{"compound": "NiRhLaSi₂(100) slab", "space_group": "I-4m2", "system": "8.1 Å slab", "method": "PBEsol+DMFT", "largest paramagnetic-state d-shell local moment at long times [μB]": 0.070, "highest instantaneous on-site magnetic moment of the d electrons [μB]": 1.161, "quasiparticle mass enhancement 1/Z": 1.098}
{"compound": "Ba2Zn3Ag", "space_group": "R-3m", "method": "SevenNet-l3i5 (machine-learned potential)", "formation energy from the elements [eV per atom]": -0.2}
{"compound": "Si", "system": "complex formed by a substitutional Zn impurity and a substitutional Zn impurity", "method": "HSE06 hybrid DFT", "ε(+1/0) − E_v [eV]": 0.02, "E_c − ε(+1/0) [eV]": 1.12, "ε(0/−1) − E_v [eV]": 0.29, "E_c − ε(0/−1) [eV]": 0.86, "ε(−1/−2) − E_v [eV]": 0.59, "E_c − ε(−1/−2) [eV]": 0.56}
{"compound": "TiAuIn", "space_group": "F-43m", "method": "r2SCAN meta-GGA", "energy above the convex hull [meV per atom]": 4, "atomization energy per atom [eV per atom]": 3.89, "crystallographic density D_x [g cm⁻³]": 9.60, "formation energy E_f calculated with spin–orbit coupling (SOC) [eV per atom]": -0.425}
{"compound": "CaPt2Si", "space_group": "P6222", "method": "r2SCAN meta-GGA", "modulus of rigidity (G) [GPa]": 37.3, "elastic modulus [GPa]": 102}
{"compound": "CdAg₂SiTe₃Se", "space_group": "Cm", "method": "r2SCAN meta-GGA", "modulus of rigidity (G) [GPa]": 15, "elastic modulus [GPa]": 39}
{"compound": "Ca₄As₂N", "space_group": "I4/mmm", "method": "r2SCAN meta-GGA", "Im ε_inter at ħω = 0.5 eV": 23, "Im ε_inter at ħω = 0.75 eV": 11, "Im ε_inter at ħω = 1 eV": 8.9, "Im ε_inter at ħω = 1.25 eV": 4.8, "Im ε_inter at ħω = 1.5 eV": 1.9, "Im ε_inter at ħω = 2 eV": 0.17}
{"compound": "CdN₄H₁₂B₆O₁₀(100) slab", "space_group": "Fdd2", "system": "outermost layer O (out of CdN₂O₂), subsurface B (out of NH₃BO), O, B, half a plane of H, half a plane of O, half a plane of H, NH₃O (out of NH₃BO), HB, CdN₂O (out of CdN₂O₂) and HB", "method": "r2SCAN+rVV10", "calculated surface electronic gap [eV]": 3.46}
{"compound": "Mn₃NaTe₆", "space_group": "P-3m1", "method": "r2SCAN+rVV10", "maximum on-site magnetic moment [μB]": 3.91, "saturation magnetization [T]": 0.46, "magnitude of the spin polarisation P at the Fermi energy [%]": 81, "lowest energy among non-FM spin configurations, referenced to FM [meV per magnetic atom]": 9}
{"compound": "amorphous In2O3", "system": "Pd on In's site", "method": "HSE06 hybrid DFT", "remark": "this method missed its lab check; a learned potential made the glass", "standard deviation of the site distribution of vertical levels for the 0 to +1 transition, referenced to the valence band top [eV]": 0.23, "standard deviation of the site distribution of vertical levels for the -1 to 0 transition, referenced to the valence band top [eV]": 0.28, "standard deviation of the site distribution of vertical levels for the -2 to -1 transition, referenced to the valence band top [eV]": 0.31}
{"compound": "AgPt₃P", "space_group": "C2/m", "method": "r2SCAN meta-GGA", "Pt 5d partial density of states at the Fermi level per eV per Pt atom": 0.25, "Ag 4d partial density of states at the Fermi level per eV per Ag atom": 0.038, "P 3p partial density of states at the Fermi level per eV per P atom": 0.29}
{"compound": "B2 PtSc", "method": "PBEsol, with faces that a learned potential relaxed and DFT didn't", "formation energy of a 5 nm nanoparticle from MLIP-relaxed slabs (no DFT relaxation) [eV per atom]": -0.973}